MgZn2-type Ru2Zr
functional: DFT-r2SCAN
magnetic moment: 0.00 μB per formula unit

MgSn2S4 (Fd-3m)
functional: DFT-r2SCAN
total magnetic moment: 0.00 μB per formula unit

orthorhombic VTiO4 (C2221, orthorhombic)
functional: PBE0
total magnetic moment: 1.00 μB per formula unit

ReBeB4 (P-6m2)
functional: DFT-r2SCAN
total magnetic moment: 0.00 μB/formula unit